First-principles data

| Compound | Symmetry | Theory | Result |
|---|---|---|---|
| Pt7InP2 | I4/mmm, tetragonal | r2SCAN | ρλ along the worst axis 21.8 ×10⁻¹⁶ Ω m² |
| AuAlSn | C2/m | r2SCAN | ρλ along the worst axis 20.5 ×10⁻¹⁶ Ω m² |
| LaNiPdAl5 | Imm2, orthorhombic | r2SCAN | ρλ along the worst axis 19.3 ×10⁻¹⁶ Ω m² |
| V13Fe2 | P-1, triclinic | r2SCAN | ρλ along the worst axis 10.8 ×10⁻¹⁶ Ω m²; transport spin polarization Pt 39 % |
| YZr2Co9 | R-3m, rhombohedral | r2SCAN | ρλ along the worst axis 17.2 ×10⁻¹⁶ Ω m²; transport spin polarization Pt 57 % |
| Mn2Co2NiRhAl2 | P-4m2, tetragonal | r2SCAN | ρλ along the worst axis 18.5 ×10⁻¹⁶ Ω m²; transport spin polarization Pt 86 % |
| Nd4Mg3Co2 | P2/m | r2SCAN | ρλ along the worst axis 36.4 ×10⁻¹⁶ Ω m² |
| Ir3ZnAl2 | P4/mmm, tetragonal | r2SCAN | ρλ along the worst axis 20.2 ×10⁻¹⁶ Ω m² |
| Yb3Pt4 | R-3, rhombohedral | r2SCAN | ρλ along the worst axis 35.7 ×10⁻¹⁶ Ω m² |
| ordered Hf0.5Ti0.5Cu2Al | P4/mmm, tetragonal | r2SCAN | ρλ along the worst axis 13.1 ×10⁻¹⁶ Ω m² |
| RhIrPt6 | P4/mmm, tetragonal | r2SCAN | ρλ along the worst axis 5.10 ×10⁻¹⁶ Ω m² |
| ScTaAg | P4/nmm, tetragonal | r2SCAN | ρλ along the worst axis 22.6 ×10⁻¹⁶ Ω m² |